First-principles data

Compound, Space group, Theory, Remark, Result
LuMnRuSi2, I-4m2, PET-OMat-S (machine-learned potential), -, volume of the conventional unit cell (10 atoms) 158.9 Å³
GdNp2O2Se3, I4/mmm, r2SCAN meta-GGA, -, volume of the conventional unit cell (Z = 2) 346.9 Å³
Cu4Ge2Sr, "Cmmm, orthorhombic", r2SCAN meta-GGA, -, volume of the conventional unit cell 232.7 Å³; number of formula units Z 2
rock-salt InN, Fm-3m, r2SCAN meta-GGA, -, volume of the conventional unit cell 100.9 Å³; number of atoms in the cell 8
As2Ga2STe5, "R3m, rhombohedral", BEEF-vdW, -, volume of the conventional unit cell (hexagonal axes) 840.2 Å³; number of formula units Z 3
Au4MgPd4, "I4/mmm, tetragonal", r2SCAN meta-GGA, -, volume of the conventional unit cell (Z = 2) 290.2 Å³
Hf2WSiO8, Pm, PET-OMat-S (machine-learned potential), -, volume of the conventional unit cell (12 atoms) 137.4 Å³; volume per atom 11.45 Å³
GeO2, "Pnma, orthorhombic", PET-OMat-S (machine-learned potential), -, volume of the conventional unit cell 156.7 Å³; number of atoms in the cell 12
Cd2PbS2Se2, "Fmm2, orthorhombic", PET-OMAD-S (machine-learned potential), -, volume of the conventional unit cell 768.8 Å³; number of atoms in the cell 28
AuLi2P, "P63/mmc, hexagonal", DFT (PBEsol), -, volume of the conventional unit cell 119.8 Å³; number of formula units Z 2
AlF5Hg, "C2/c, monoclinic", r2SCAN meta-GGA, -, volume of the conventional unit cell 367.6 Å³; number of formula units Z 4
CrO6W, "Amm2, orthorhombic", DFT (PBEsol), doubtful, volume of the conventional unit cell (16 atoms) 214.1 Å³; volume per atom 13.38 Å³
Li4BaSb2, R-3m, r2SCAN+rVV10, -, volume of the conventional unit cell (hexagonal axes) 515.4 Å³; number of formula units Z 3
MgTe2Zn, "R3m, rhombohedral", DFT (PBEsol), -, volume of the conventional unit cell (hexagonal axes) 366.5 Å³; number of formula units Z 3
As5Bi2SbTi4, "Pm, monoclinic", HSE06 hybrid DFT, -, volume of the conventional unit cell 227.2 Å³; number of formula units Z 1
KSe2Tl, "I4/mcm, tetragonal", SevenNet-0 (machine-learned potential), -, volume of the conventional unit cell (16 atoms) 500.2 Å³; volume per atom 31.26 Å³